Calculated properties

When Mn$_3$ZrS$_5$ (space group #12) is calculated with r2SCAN+rVV10, the cell volume (Z = 4) is 642.2 Å³.

We ran LDA on Pt$_2$SbTe$_3$ (space group #164) and found that its unit cell volume (Z = 2) is 282.4 Å³.

When CaNiRh (space group Imma) is calculated with r2SCAN, the unit-cell volume (Z = 4) is 195.0 Å³.

When Ge7Si3 (space group R3m) is calculated with GFN1-xTB (tight binding), the cell volume V (hexagonal axes) is 707.0 Å³, the number of formula units Z is 3 and the volume per atom is 23.57 Å³.

When Y4SeS2 (space group R-3m) is calculated with r2SCAN, the unit cell volume (hexagonal axes, Z = 3) is 508.3 Å³.

When TaTiW$_2$ (space group #123) is calculated with PBE, the cell volume is 66.41 Å³ and the number of atoms in the cell is 4.

We ran PET-OMat-S (machine-learned potential) on Cu$_2$HgSnS$_4$ (space group #42) and found that its cell volume V is 700.1 Å³ and its number of formula units Z is 4.

When ilmenite-type CaPbO$_3$ is calculated with HSE06, the unit-cell volume (hexagonal axes) is 430.5 Å³ and the number of formula units Z is 6.

We ran r2SCAN+rVV10 on CrSCl (space group #216) and found that its unit cell volume is 959.5 Å³ and its number of formula units Z is 16.

We ran r2SCAN on HfTaAu (space group #129) and found that its conventional cell volume (6 atoms) is 113.1 Å³.

When omeiite (OsAs$_2$) (space group #58) is calculated with r2SCAN, the volume of the conventional unit cell is 102.3 Å³ and the number of formula units Z is 2.

We ran PBE on Cd$_2$Al$_3$InO$_8$ (space group #166) and found that its cell volume (hexagonal axes) is 489.8 Å³, its number of formula units Z is 3 and its volume per atom is 11.66 Å³.

When ScVIr$_2$ (space group #139) is calculated with PBE, the unit cell volume is 124.0 Å³, the number of formula units Z is 2 and the volume per atom is 15.50 Å³.

We ran PBE on SnS$_2$ (space group #227) and found that its unit cell volume is 1176 Å³ and its number of atoms in the cell is 48.

When Mg$_8$Au$_3$Sn$_2$ (space group #65) is calculated with PBEsol, the conventional cell volume is 573.6 Å³ and the number of atoms in the cell is 26.

We ran LDA on ZnTe (space group F-43m) and found that its cell volume is 216.7 Å³ and its number of formula units Z is 4.

When SrZrF$_6$ (space group #225) is calculated with SevenNet-l3i5 (machine-learned potential), the unit cell volume (Z = 4) is 712.0 Å³ and the volume per atom is 22.25 Å³.

We ran HSE06 on CoCu8 (space group I4/mmm) and found that its volume of the unit cell is 217.3 Å³ and its number of atoms in the cell is 18.

We ran r2SCAN on SmRh$_2$Sn$_4$ (space group #62) and found that its unit cell volume is 592.5 Å³ and its number of formula units Z is 4.

When ScSiO$_3$ (space group #227) is calculated with r2SCAN, the cell volume V is 780.0 Å³ and the number of formula units Z is 16.

We ran r2SCAN+rVV10 on NiHfAs$_2$ (space group #62) and found that its cell volume V (16 atoms) is 262.8 Å³ and its volume per atom is 16.43 Å³.

We ran HSE06 on Cd8Se7S (space group F-43m) and found that its unit-cell volume is 1823 Å³ and its number of atoms in the cell is 64.

When AgRhTe$_4$ (space group #10) is calculated with r2SCAN+rVV10, the unit cell volume (6 atoms) is 157.1 Å³ and the volume per atom is 26.18 Å³.

When FeB-type TiB is calculated with r2SCAN, the cell volume is 84.72 Å³, the number of formula units Z is 4 and the volume per atom is 10.59 Å³.